Computed values

At the r2SCAN level, RhBa4Sb (#15) shows an average Bader volume of Ba of 38.5 Å3, an average Bader volume of Rh of 37.8 Å3 and an average Bader volume of Sb of 59.5 Å3.
At the r2SCAN level, Ba3AlO4 (Pnma) shows a Ba RMS displacement per axis at 298 K of 0.095 angstrom, an Al RMS displacement per axis at 298 K of 0.078 angstrom and an O RMS displacement per axis at 298 K of 0.112 angstrom.
According to r2SCAN + SOC, electrons in vacancy-ordered double perovskite Cs2TeBr6 (Fm-3m) has a Seebeck coefficient at 600 K and a carrier concentration of 1e+18 cm⁻³ of -606 μV K⁻¹, a Seebeck coefficient at 600 K and a carrier concentration of 1e+19 cm⁻³ of -409 μV K⁻¹, a Seebeck coefficient at 600 K and a carrier concentration of 1e+20 cm⁻³ of -218 μV K⁻¹ and a Seebeck coefficient at 600 K and a carrier concentration of 1e+21 cm⁻³ of -63 μV K⁻¹.
According to r2SCAN, Ba2CaB6O12 (R-3) (at 300 K) has a phononic part of the thermal conductivity of 2.0 W/mK, a κL (isotopically pure) of 2.0 W/mK, a polycrystalline lattice thermal conductivity (100 nm grain size) of 1.6 W/mK, a phonon thermal diffusivity Dph of 1.0 mm²/s, a volumetric heat capacity at constant volume of 2.00 MJ/(m³ K) and a Cv-weighted anharmonic phonon linewidth as % of frequency of 4.8.
At the r2SCAN level, Os6La4O19 (#197) shows a mean atoms-in-molecules (AIM) charge on La of 2.24 e, a mean atoms-in-molecules (AIM) charge on Os of 2.05 e and a mean atoms-in-molecules (AIM) charge on O of -1.12 e.
At the r2SCAN+rVV10 level, C8H7NS (#4) shows an occupation n_2p per C atom of 2.9, a mean energy of the filled carbon 2p states measured from the valence band edge of -4.17 eV, an occupation n_1s per H atom of 0.7, a mean energy of the filled hydrogen 1s states measured from the valence band edge of -5.30 eV, an occupation n_2p per N atom of 3.5 and a mean energy of the filled nitrogen 2p states measured from the valence band edge of -3.12 eV.
According to HSE06, C_N-Sc_Al in wurtzite aluminium nitride (#186) has an Eb (C_N[3+] + Sc_Al[0] ⇌ (C_N–Sc_Al)[3+], positive means attraction) of 0.85 eV, an Eb (C_N[0] + Sc_Al[0] ⇌ (C_N–Sc_Al)[0], positive means attraction) of 0.43 eV and an Eb (C_N[−] + Sc_Al[0] ⇌ (C_N–Sc_Al)[−], positive means attraction) of -0.06 eV.
According to r2SCAN with HSE06 band edges, the point defect Tm_Mg in Ga2MgSiAs4 (#121) (in the growth that favours it most) has a ΔHf (EF = E_VBM + Eg/2) of 1.96 eV.
According to mBJ, In8P7As (#42) has a conduction-band effective mass of 0.11 m_e.
At the r2SCAN level, HfDyF7 (#4) shows a conduction-band effective mass of 2.40 m_e.
According to r2SCAN, Ag3AmS3 (R-3) has a magnetisation μ0M of 0.45 T and a spin polarisation P(EF) of 100 %.
According to r2SCAN+U, FeKAs2O7 (#2) has an incompressibility of 43 GPa.